Simulation summary

## ilmenite-type CuVO3 [R-3]
r2SCAN results
volume at 300 K: 10.03 Å³/atom
density at 300 K: 5.38 g/cm³
static bulk modulus: 163 GPa